Simulation summary

HSE predicts that SrZnOTe in P63mc has a calculated energy band gap of 2.89 eV.
r²SCAN gives CaNi7Pt48Zn7Sn in F-43m a calculated energy band gap of 0.00 eV.
GGA-PBEsol predicts that Ta2HgC in P-3m1 has a calculated energy band gap of 0.00 eV.
HSE predicts that Li2Mo3S4 in P1 has a calculated energy band gap of 2.16 eV.